Calculated properties

PET-OMat-S (machine-learned potential) predicts that AlIn3As2P2 (P3m1) has a cell volume of 211.6 Å³ and a number of formula units Z of 1.

PET-OMAD-S (machine-learned potential) predicts that MoVW2Si8 (P-1) has a cell volume of 157.7 Å³ and a number of atoms in the cell of 12.

r²SCAN gives RhKRb2F6 (Fm-3m) a cell volume of 705.5 Å³ and a number of formula units Z of 4.

GGA-PBE gives Cd3SeTe2 (P63mc) a cell volume of 410.3 Å³ and a number of formula units Z of 2.

HSE gives Cd26NaSe26At (F-43m) a cell volume (216 atoms) of 6376 Å³.

GGA-PBEsol gives PdNi5TiSc (P4/mmm) a cell volume (8 atoms) of 98.16 Å³.

AM05 gives Sc2HgNaTe4 (P4/mmm) a cell volume (8 atoms) of 215.6 Å³ and a volume per atom of 26.95 Å³.

r²SCAN predicts that FeTaSi (Pnma) has a cell volume (Z = 4) of 163.6 Å³.

MACE-MPA-0 (machine-learned potential) predicts that hexagonal dicobalt germanide has a cell volume (6 atoms) of 69.97 Å³.

AM05 predicts that AgLi2IrH6 (P-3m1) has a cell volume (10 atoms) of 105.2 Å³.

HSE gives Ir2TiAl4 (R-3m) a cell volume (hexagonal axes) of 319.8 Å³ and a number of atoms in the cell of 21.

r²SCAN gives InAlS2 (C2) a cell volume of 429.6 Å³, a number of formula units Z of 4 and a volume per atom of 26.85 Å³.

GGA-PBEsol predicts that Ti2Bi3ScO9 (C2/m) has a cell volume (Z = 2) of 382.8 Å³ and a volume per atom of 12.76 Å³.

r²SCAN predicts that Zn2GeSe4 (I-42m) has a cell volume of 343.3 Å³ and a number of formula units Z of 2.

r2SCAN+rVV10 gives VCu2KTe4 (Ama2) a cell volume of 923.5 Å³ and a number of formula units Z of 4.

GGA-PBEsol gives MnTe (manganese monotelluride) (Fm-3m) (remark: not the ground state) a cell volume of 174.3 Å³ and a number of atoms in the cell of 8.

LDA gives AsSO (I4/mmm) a cell volume (Z = 4) of 174.7 Å³ and a volume per atom of 14.56 Å³.

r2SCANh predicts that BaNb2O6 (barium metaniobate) (Pmma) has a cell volume of 499.0 Å³ and a number of atoms in the cell of 36.

HSE03 predicts that InMoTiC (P63mc) has a cell volume (8 atoms) of 116.1 Å³.

r2SCAN+rVV10 predicts that cubic calcium metagermanate perovskite has a cell volume (Z = 1) of 51.65 Å³.

PET-OMat-S (machine-learned potential) predicts that Zn3LaSi2 (P6/mmm) has a cell volume (Z = 1) of 111.5 Å³.

r2SCAN+U predicts that Fe2PbTeO6 (Cmc21) has a cell volume of 534.0 Å³ and a number of atoms in the cell of 40.

r²SCAN predicts that ZrO(SO4) (zirconyl sulphate) (C2/c) has a cell volume (Z = 4) of 387.2 Å³ and a volume per atom of 13.83 Å³.

GGA-PBEsol gives ZnCu4Ge2 (P4/mmm) a cell volume of 95.96 Å³ and a number of atoms in the cell of 7.